Calculated properties

MgHgSn₂P₄ in I4̄ was studied in r2SCAN and r2SCAN+rVV10, where its n_o equals 3.237 and its refractive index for light polarized along the c axis equals 3.239. Within r2SCAN and r2SCAN+rVV10, Ba2OS in Pmn21 is found to have a refractive index for polarisation parallel to the a-axis of 2.060, a n (E ∥ b) of 2.072 and a refractive index for light polarized along the c axis of 2.070.